First-principles data

At the DFT-PBEsol level, Fe6Ga2B [P-62m, hexagonal] shows a total spin moment of 12.41 μB/formula unit.
At the DFT-r2SCAN level, MnFeCo2Ni6 [P2_1/m, monoclinic] (remark: another spin order may be lower) shows a net magnetic moment of 14.56 μB per formula unit.
According to DFT-r2SCAN, FeNiGe [F-43m, cubic] has a total magnetic moment per formula unit of 3.92 μB.
According to DFT-r2SCAN, Ni2SiAs [Pmn21] has a net moment of 0.00 μB/formula unit.
According to DFT-PBEsol, Cr8Mn [I4/mmm] (remark: the magnetic order is undecided) has a total magnetic moment of 0.00 μB/formula unit.
At the DFT-PBEsol level, CoCu8 [I4/mmm, tetragonal] (remark: other calculations of this phase find no net moment) shows a total spin moment of 1.10 μB/formula unit.
At the DFT-r2SCAN level, Sc5MgCoRu [Cm, monoclinic] shows a total magnetic moment per formula unit of 0.12 μB.
At the DFT-r2SCAN level, Li2Ni2InO5 [C2/m, monoclinic] shows a magnetic moment of 3.0 μB/formula unit.